Simulation summary

According to AMSET without the carriers' screening of phonons (r2SCAN's bands fitted to HSE06's, with spin-orbit coupling), AgZn2AlTe4 in I-42m has a hole mobility at 600 K (AMSET) of 31 cm2/V·s, an AMSET-calculated p-type power factor maximized over carrier concentration at 600 K of 14.1 μW/(cm K²), a thermoelectric power from AMSET for 10¹⁹ holes/cm³ at 600 K of 376 μV/K, a figure of merit zT at 600 K and optimal hole doping, using an assumed value of κl of 0.56, an AMSET hole mobility along the second-best axis at 600 K of 30 cm2/V·s and a 1/τ_POP (holes, pure crystal, 600 K) of 91.4 per ps.